Ba13In14OSe12 (space group Cm)
functional: DFT-HSE06
calculated band gap: 0.00 eV

CsKUF6 (space group P312)
functional: r²SCAN+U
distance to the next valence band of its spin: 0.32 eV

Rb2Ti(BO3)2 (space group R-3m)
functional: r²SCAN with spin–orbit coupling
r2SCAN gap with the coupling: 2.30 eV

Cu2BeSiTe4 (space group I-42m)
functional: HSE06 with spin–orbit coupling
undoped Seebeck coefficient with scattering by density of states (300 K): 280 μV/K
undoped Seebeck coefficient with scattering by density of states (600 K): -2 μV/K
undoped Seebeck coefficient with scattering by density of states (900 K): -26 μV/K

Cs7Au5H2 (space group Immm)
functional: DFT-r2SCAN
absorption of a small sphere in water (400 to 700 nm): 4.7 μm²/μm³
absorption of a small sphere in water (700 to 1350 nm): 20 μm²/μm³

Ba3GeTe4 (space group Pmn2_1)
functional: r²SCAN+rVV10
energy above hull: 91 meV/atom
cohesive energy: 4.12 eV/atom
density: 5.04 g/cm³
formation energy with spin-orbit coupling: -1.521 eV/atom

ZnBeS2 (space group I-42d), holes
functional: HSE06 with spin–orbit coupling
Seebeck coefficient at 300 K (doping 1e+18 per cm³): 560 μV/K
Seebeck coefficient at 300 K (doping 1e+19 per cm³): 365 μV/K
Seebeck coefficient at 300 K (doping 1e+20 per cm³): 190 μV/K
Seebeck coefficient at 300 K (doping 1e+21 per cm³): 68 μV/K

EuY2Se4 (space group Pnma)
functional: r²SCAN+U
mean spins with what they induce (Eu): 6.98 μB

Mg2TaN3 (space group C2/m)
functional: DFT-r2SCAN
bulk modulus: 200 GPa

LaScCu2O2Te2 (space group P4mm)
functional: DFT-PBEsol
lowest optical phonon at the zone centre (negative if imaginary): 42.61 cm⁻¹

SrNi2Ti2O7 (space group Fmm2)
functional: r²SCAN+U
distance to the next valence band of its spin: 0.01 eV

Fe3(PO4)2(OH)3 (space group Pbcn)
functional: r²SCAN+U
electrons per atom (filled shells, Fe 3d): 5.6
band centre from the valence band top (filled shells, Fe 3d): -5.94 eV
electrons per atom (filled shells, H 1s): 0.3
band centre from the valence band top (filled shells, H 1s): -6.31 eV
electrons per atom (filled shells, P 3p): 1.0
band centre from the valence band top (filled shells, P 3p): -5.47 eV